DFT (r2SCAN) predicts that TlSc₃N₂ (P6₃/mmc) has a cell volume V of 182.6 Å³, a number of atoms in the cell of 12 and a volume per atom of 15.22 Å³.
DFT-PBE gives ErCo₄B₄ (P4₂/nmc) a cell volume V (Z = 2) of 173.2 Å³ and a volume per atom of 9.620 Å³.